Simulation summary

formula	symmetry	theory	result
Pt₆Ca₂Ge	C2/m	r2SCAN meta-GGA	nearest neighbours (Pt–Ge) 2.47 Å; nearest neighbours (Ca–Pt) 2.95 Å
CuPd₂Ba₆	C2/m	r2SCAN+rVV10	nearest neighbours (Ba–Pd) 3.13 Å; nearest neighbours (Ba–Cu) 3.20 Å
Bi₃Sr₅F	I4/mcm	r2SCAN+rVV10	nearest neighbours (Sr–F) 2.48 Å; nearest neighbours (Sr–Bi) 3.28 Å
InZn₂Pd₅	I4/mmm	r2SCAN meta-GGA	nearest neighbours (Pd–Zn) 2.59 Å; nearest neighbours (Pd–In) 2.83 Å; nearest neighbours (Pd–Pd) 2.83 Å
Y2CoIrGa	Imm2	r2SCAN meta-GGA	nearest neighbours (Co–Ir) 2.44 Å; nearest neighbours (Co–Ga) 2.53 Å; nearest neighbours (Y–Co) 2.87 Å
PaCd₂BiO₆	R3	r2SCAN meta-GGA	nearest neighbours (Pa–O) 2.19 Å; nearest neighbours (Cd–O) 2.22 Å; nearest neighbours (Bi–O) 2.35 Å
AuCa₃Ba	Pm3̄m	r2SCAN meta-GGA	nearest neighbours (Ca–Au) 2.95 Å; nearest neighbours (Ba–Ca) 4.17 Å
ReMnSr₂O₆	P2₁/c	r2SCAN meta-GGA	nearest neighbours (Re–O) 1.88 Å; nearest neighbours (Mn–O) 2.07 Å; nearest neighbours (Sr–O) 2.54 Å
CeKSe₄	P4/nbm	r2SCAN+rVV10	nearest neighbours (Se–Se) 2.40 Å; nearest neighbours (Ce–Se) 3.07 Å; nearest neighbours (K–Se) 3.41 Å
orthorhombic rubidium molybdate	Pnma	r2SCAN meta-GGA	nearest neighbours (Mo–O) 1.76 Å; nearest neighbours (Rb–O) 2.74 Å
Zn2Mo3O8	P63mc	r2SCAN+U	nearest neighbours (Zn–O) 1.94 Å; nearest neighbours (Mo–O) 1.95 Å
La3Ir3Si2	Pnma	r2SCAN meta-GGA	nearest neighbours (Ir–Si) 2.40 Å; nearest neighbours (La–Ir) 2.82 Å